Computed values

MgS (R3m, #160), p-type conduction; r2SCAN with spin–orbit coupling; Seebeck coefficient at 300 K (doping 1e+18 per cm³): 571 μV/K; Seebeck coefficient at 300 K (doping 1e+19 per cm³): 375 μV/K; Seebeck coefficient at 300 K (doping 1e+20 per cm³): 195 μV/K; Seebeck coefficient at 300 K (doping 1e+21 per cm³): 89 μV/K
AlF₃ (Im-3, #204), free carriers (electrons); r2SCAN with spin–orbit coupling; Seebeck coefficient at 300 K (doping 1e+18 per cm³): -418 μV/K; Seebeck coefficient at 300 K (doping 1e+19 per cm³): -226 μV/K; Seebeck coefficient at 300 K (doping 1e+20 per cm³): -75 μV/K
Ag₂CdSiTeSe₃ (Cm, #8), p-type conduction; HSE06 with spin–orbit coupling; Seebeck coefficient at 300 K (doping 1e+18 per cm³): 605 μV/K; Seebeck coefficient at 300 K (doping 1e+19 per cm³): 408 μV/K; Seebeck coefficient at 300 K (doping 1e+20 per cm³): 218 μV/K; Seebeck coefficient at 300 K (doping 1e+21 per cm³): 52 μV/K
Sr₆CdSn(BO₃)₆ (R-3, #148), p-type conduction; HSE06 with spin–orbit coupling (remark: The holes are so heavy that they may hop rather than move in bands, which the calculation assumes); Seebeck coefficient at 300 K (doping 1e+18 per cm³): 780 μV/K; Seebeck coefficient at 300 K (doping 1e+19 per cm³): 582 μV/K; Seebeck coefficient at 300 K (doping 1e+20 per cm³): 383 μV/K; Seebeck coefficient at 300 K (doping 1e+21 per cm³): 185 μV/K
In2MoO6 (P42/mnm), holes; r2SCAN with spin–orbit coupling (remark: The undoped crystal's own electrons and holes change the coefficient by 10 μV/K or more up to 10¹⁸ per cm³ at 900 K, and the second set's often at heavier doping and lower temperature too. Those values hang on the gap, and on giving electrons and holes the same relaxation time. r2SCAN usually makes a gap too narrow. HSE06 gives these bands a gap of 2.32 eV); Seebeck coefficient at 300 K (doping 1e+18 per cm³): 583 μV/K; Seebeck coefficient at 300 K (doping 1e+19 per cm³): 386 μV/K; Seebeck coefficient at 300 K (doping 1e+20 per cm³): 198 μV/K; Seebeck coefficient at 300 K (doping 1e+21 per cm³): 59 μV/K
NiSi3P4 (I-42m), holes; HSE06 with spin–orbit coupling; Seebeck coefficient at 300 K (doping 1e+18 per cm³): 503 μV/K; Seebeck coefficient at 300 K (doping 1e+19 per cm³): 308 μV/K; Seebeck coefficient at 300 K (doping 1e+20 per cm³): 145 μV/K; Seebeck coefficient at 300 K (doping 1e+21 per cm³): 64 μV/K
ThCl₄ (I4₁/a, #88), p-type conduction; HSE06 with spin–orbit coupling; Seebeck coefficient at 300 K (doping 1e+18 per cm³): 491 μV/K; Seebeck coefficient at 300 K (doping 1e+19 per cm³): 296 μV/K; Seebeck coefficient at 300 K (doping 1e+20 per cm³): 124 μV/K; Seebeck coefficient at 300 K (doping 1e+21 per cm³): 40 μV/K
LaSe2 (P4/nmm), holes; r2SCAN with spin–orbit coupling (remark: The undoped crystal's own electrons and holes change the coefficient by 10 μV/K or more up to 10²⁰ per cm³ at 300 K, up to 10²¹ at 600 K and up to 10²¹ at 900 K, and the second set's often at heavier doping and lower temperature too. Those values hang on the overlap, and on giving electrons and holes the same relaxation time. r2SCAN can close a real gap); Seebeck coefficient at 300 K (doping 1e+18 per cm³): 1 μV/K; Seebeck coefficient at 300 K (doping 1e+19 per cm³): 1 μV/K; Seebeck coefficient at 300 K (doping 1e+20 per cm³): 1 μV/K
InAl4Sb5 (Imm2), electrons; r2SCAN with spin–orbit coupling; Seebeck coefficient at 300 K (doping 1e+18 per cm³): -497 μV/K; Seebeck coefficient at 300 K (doping 1e+19 per cm³): -309 μV/K; Seebeck coefficient at 300 K (doping 1e+20 per cm³): -158 μV/K; Seebeck coefficient at 300 K (doping 1e+21 per cm³): -53 μV/K
Hg₂SnSe₄ (I-4, #82), free carriers (electrons); HSE06 with spin–orbit coupling; Seebeck coefficient at 300 K (doping 1e+18 per cm³): -208 μV/K; Seebeck coefficient at 300 K (doping 1e+19 per cm³): -70 μV/K
CuSn₂As₃ (Cc, #9), p-type conduction; r2SCAN with spin–orbit coupling (remark: The undoped crystal's own electrons and holes change the coefficient by 10 μV/K or more up to 10¹⁹ per cm³ at 300 K, up to 10²⁰ at 600 K and up to 10²⁰ at 900 K, and the second set's often at heavier doping and lower temperature too. Those values, of which some even have their sign reversed, hang on the overlap, and on giving electrons and holes the same relaxation time. r2SCAN can close a real gap); Seebeck coefficient at 300 K (doping 1e+18 per cm³): -41 μV/K; Seebeck coefficient at 300 K (doping 1e+19 per cm³): 28 μV/K; Seebeck coefficient at 300 K (doping 1e+20 per cm³): 77 μV/K; Seebeck coefficient at 300 K (doping 1e+21 per cm³): 33 μV/K
Bi₃SbS₆ (P2₁/m, #11), free carriers (electrons); r2SCAN with spin–orbit coupling (remark: The undoped crystal's own electrons and holes change the coefficient by 10 μV/K or more up to 10¹⁸ per cm³ at 900 K, and the second set's often at heavier doping and lower temperature too. Those values hang on the gap, and on giving electrons and holes the same relaxation time. r2SCAN usually makes a gap too narrow. HSE06 gives these bands a gap of 1.19 eV); Seebeck coefficient at 300 K (doping 1e+18 per cm³): -455 μV/K; Seebeck coefficient at 300 K (doping 1e+19 per cm³): -262 μV/K; Seebeck coefficient at 300 K (doping 1e+20 per cm³): -97 μV/K; Seebeck coefficient at 300 K (doping 1e+21 per cm³): -32 μV/K
CaTaO₂N (Pmc2₁, #26), p-type conduction; HSE06 with spin–orbit coupling; Seebeck coefficient at 300 K (doping 1e+18 per cm³): 660 μV/K; Seebeck coefficient at 300 K (doping 1e+19 per cm³): 462 μV/K; Seebeck coefficient at 300 K (doping 1e+20 per cm³): 264 μV/K; Seebeck coefficient at 300 K (doping 1e+21 per cm³): 62 μV/K
NiSi₆₄ (P-43m, #215), free carriers (electrons); r2SCAN with spin–orbit coupling (remark: The undoped crystal's own electrons and holes change the coefficient by 10 μV/K or more up to 10¹⁸ per cm³ at 600 K and up to 10¹⁹ at 900 K, and the second set's often at heavier doping and lower temperature too. Those values hang on the gap, and on giving electrons and holes the same relaxation time. HSE06 gives these bands a gap of 0.98 eV); Seebeck coefficient at 300 K (doping 1e+18 per cm³): -366 μV/K; Seebeck coefficient at 300 K (doping 1e+19 per cm³): -195 μV/K; Seebeck coefficient at 300 K (doping 1e+20 per cm³): -106 μV/K; Seebeck coefficient at 300 K (doping 1e+21 per cm³): -39 μV/K
W₃MoSe₈ (P-6m2, #187), p-type conduction; r2SCAN with spin–orbit coupling (remark: The undoped crystal's own electrons and holes change the coefficient by 10 μV/K or more up to 10¹⁸ per cm³ at 900 K, and the second set's often at heavier doping and lower temperature too. Those values hang on the gap, and on giving electrons and holes the same relaxation time. r2SCAN usually makes a gap too narrow. HSE06 gives these bands a gap of 1.31 eV); Seebeck coefficient at 300 K (doping 1e+18 per cm³): 485 μV/K; Seebeck coefficient at 300 K (doping 1e+19 per cm³): 292 μV/K; Seebeck coefficient at 300 K (doping 1e+20 per cm³): 144 μV/K; Seebeck coefficient at 300 K (doping 1e+21 per cm³): 35 μV/K
LiSi2B (P42/nmc), electrons; HSE06 with spin–orbit coupling; Seebeck coefficient at 300 K (doping 1e+18 per cm³): -616 μV/K; Seebeck coefficient at 300 K (doping 1e+19 per cm³): -419 μV/K; Seebeck coefficient at 300 K (doping 1e+20 per cm³): -232 μV/K; Seebeck coefficient at 300 K (doping 1e+21 per cm³): -95 μV/K